Calculated properties

Ge0.933Mg0.067Te (R3m), random-alloy phase / HSE06 / calculated Eg (with SOC): 0.86 eV / calculated minimum direct energy gap: 1.10 eV / calculated Eg bowing factor: 0.32 eV / Eg bowing b including spin-orbit effects: 0.26 eV
Pd2Cm2O7 (Fd-3m) / r²SCAN / calculated Eg (with SOC): 0.09 eV
iron tantalum silicide Fe2TaSi (Cmcm) / r²SCAN / calculated Eg (with SOC): 0.00 eV
InSnBi intermetallic (R3m) / HSE06 / calculated Eg (with SOC): 0.00 eV
Ta2Ru3Ge (P4/mmm) / r²SCAN / calculated Eg (with SOC): 0.00 eV
Pu3B2N4 (Immm) / r²SCAN / calculated Eg (with SOC): 0.00 eV
strontium tin germanide Sr3Sn2Ge2 (Immm) / r²SCAN / calculated Eg (with SOC): 0.00 eV
hafnium zirconium arsenide HfZr2As2 (P4/mbm) / r²SCAN / calculated Eg (with SOC): 0.00 eV
AuInSn2 intermetallic (Cmcm) / r²SCAN / calculated Eg (with SOC): 0.00 eV
Nb3W intermetallic (Fm-3m) / r²SCAN / calculated Eg (with SOC): 0.00 eV
Bi7TlO8Cl8 (P4mm) / HSE06+D3 / calculated Eg (with SOC): 2.71 eV / crystal density: 8.00 g/cm³ / energy relative to competing phases: 24 meV/atom
SrAu5Zn intermetallic (I-4m2) / r²SCAN / calculated Eg (with SOC): 0.00 eV
La2Pd4Sn3Bi intermetallic (P-4m2) / r²SCAN / calculated Eg (with SOC): 0.00 eV
palladium gold mercury arsenide Pd4AuHgAs (P4/mmm) / r²SCAN / calculated Eg (with SOC): 0.00 eV
Ba3Nb0.5As1.5O8 (R-3m), random-alloy phase / HSE06 / calculated Eg (with SOC): 6.30 eV / calculated minimum direct energy gap: 6.51 eV / calculated Eg bowing factor: -0.27 eV
ScSnTe (P4/nmm) / r²SCAN+rVV10 / calculated Eg (with SOC): 0.00 eV